At the r²SCAN level, Ba3BrCl5 in Amm2 shows a mean distance from Cl to its 4 nearest neighbours of 3.262 Å.